Simulation summary

- Cu5Ta (P4/mmm, No. 123): PBEsol bulk modulus 174 GPa
- Ir5La8Pd (I-4, No. 82): r2SCAN bulk modulus 68 GPa
- NbPd4V (Pmmm, No. 47): r2SCAN bulk modulus 192 GPa
- Si2TaZr (P2_1/m, No. 11): PET-OMat-S (machine-learned potential) bulk modulus 167 GPa
- O23P6Sb2Te (R-3, No. 148): r2SCAN+rVV10 bulk modulus 52 GPa
- cubic spinel Ga2O4Zn: r2SCAN0 bulk modulus 214 GPa [measured: bulk modulus 233 GPa (spinel)]
- Al9Rh8Ti13 (R3m, No. 160): r2SCAN bulk modulus 159 GPa
- Ir4OsPtSb6Ta3Y3 (Pmm2, No. 25): r2SCAN bulk modulus 150 GPa